DFT (r2SCAN) predicts that tetragonal ScRh4B4 in P42/nmc has an optical absorption per unit volume of a small spherical particle in water between 400 and 700 nm of 13 μm²/μm³ and an optical absorption per unit volume of a small spherical particle in water between 700 and 1350 nm of 5.2 μm²/μm³.

r2SCAN+rVV10 predicts that monoclinic LaTh4Se5 in C2/m has an optical reflectivity R at 450 nm of 21 %, an optical reflectivity R at 550 nm of 58 %, an optical reflectivity R at 633 nm of 73 % and an optical reflectivity R at 650 nm of 75 %.

PET-OMat-S (machine-learned potential) predicts that MgHgS2 in I-42d has a V/N of 24.9 Å³/atom.

DFT (r2SCAN) predicts that orthorhombic Y3CBi in Cmmm has an elastic tensor component C11 of 134 GPa, an elastic tensor component C12 of 30.5 GPa, an elastic tensor component C13 of 31.8 GPa, an elastic tensor component C22 of 155 GPa, an elastic tensor component C23 of 28.2 GPa and an elastic tensor component C33 of 169 GPa.

r2SCAN+U+rVV10 gives triclinic RaFe2I8 in P-1 a formation energy per atom of -0.71 eV per atom.

SOGGA gives V3Al in P63/mmc a V/N of 13.6 Å³/atom.

r2SCAN+rVV10 predicts that Cs2GeS4 in C2/m has a smallest sulfur–sulfur separation d_min of 2.08 Å, a nearest-neighbour bond length d(Ge–S) of 2.14 Å and a nearest-neighbour bond length d(Cs–S) of 3.49 Å.

DFT (r2SCAN) gives Y2Ni2Pt5Al in P4/mbm a principal component of the electric field gradient at the yttrium site of -3.78 ×10²¹ V/m², an electric field gradient asymmetry η at the yttrium nucleus of 0.36, a principal component of the electric field gradient at the nickel site of 3.23 ×10²¹ V/m², a magnitude of CQ(Ni) of 12.6 MHz and a maximum nickel nuclear quadrupole resonance (NQR) frequency of 6.36 MHz.

r2SCAN with HSE06 band edges gives Sr-site Pr in hexagonal SrBe3O4 in P-62c (under the most favorable growth conditions for the defect) (remark: further charges may be stable) a formation energy at the VBM for charge state +1 of -3.96 eV and a formation energy at the VBM for charge state -1 of 6.51 eV.

hybrid DFT (HSE06) gives TiTaWCu in F-43m a density of electronic states g(E) within roughly 0.2 eV on either side of the Fermi level of 0.736 states/eV per atom, a mean Fermi speed of 4.255 10⁵ m/s, a Hill shear modulus of 62.08 GPa, a polycrystalline Young's modulus (Hill) of 168.5 GPa, an elastic stiffness c11 of 260.1 GPa and an elastic stiffness c12 of 164.1 GPa.

DFT (r2SCAN) gives tetragonal ScCoC2 in P4/nmm a bulk elastic modulus of 216 GPa.

DFT (r2SCAN) predicts that orthorhombic Cu3VTe2S2 in Cmm2 (calculated at 300 K) has an upper cut-off frequency enclosing 50% of the integrated spectral thermal conductivity κ(ω) for 100 nm grains of 48 cm^-1 and an upper cut-off frequency enclosing 90% of the integrated spectral thermal conductivity κ(ω) for 100 nm grains of 76 cm^-1.

DFT (r2SCAN) predicts that triclinic RhSi4As4 in P1 has a lightness (L*) of 69, an a* of -6, a b* (CIELAB color) of -6 and a metric chroma C*ab of 8.

r2SCAN+U gives triclinic Fe14O15 in P-1 an elastic tensor component C11 of 265 GPa, an elastic tensor component C12 of 123 GPa, an elastic tensor component C13 of 116 GPa, an elastic tensor component C22 of 276 GPa, an elastic tensor component C23 of 119 GPa and an elastic tensor component C33 of 279 GPa.

r2SCAN+rVV10 shifted to the HSE06 gap predicts that orthorhombic SrAg2SiSe4 in I222 has a refractive index in the long-wavelength limit of 2.60, a high-frequency dielectric constant ε∞ of 6.75, a real part of the complex refractive index at 589 nm of 2.84, a static electronic birefringence of 0.213, a birefringence at 589 nm of 0.307 and an E_onset (direct absorption, α = 1/μm) of 2.35 eV.

r2SCAN+rVV10 gives K2ThBr8 in C2/m a V/N of 38.7 Å³/atom.